DFT results

FeSbO4 (#65), gap: own, wavelength: 365, period: 100, width: 30, height: 150 | r²SCAN+U, with independent particles | Re(ñ) of the film at 365 nm: 2.73 | film extinction coefficient at 365 nm: 0.52